DFT results

At the r²SCAN+rVV10 level, C16H16N2O5Zn (space group P-1) shows a N 2p PDOS per atom integrated over occupied states of 3.7, a VBM-referenced center of mass of the occupied N 2p partial DOS of -4.34 eV, a H 1s PDOS per atom integrated over occupied states of 0.7, a VBM-referenced center of mass of the occupied H 1s partial DOS of -5.30 eV, a Zn 3d PDOS per atom integrated over occupied states of 9.9 and a VBM-referenced center of mass of the occupied Zn 3d partial DOS of -4.14 eV.